Calculated properties

With r²SCAN, we obtain for La4Al4SeS [C2/m] an electronic density of states near the Fermi level (within about 0.4 eV) of 0.393 states/eV per atom, a frequency of the highest optical mode at Γ in the computed cell of 407.5 cm⁻¹ and a mixing energy relative to La2Al2Se and La2Al2S in the R-3m structure of 2.308 meV per atom.
Calculations on CoPtSi [P4/nmm] with HSE yield an electronic density of states near the Fermi level (within about 0.4 eV) of 0.388 states/eV per atom.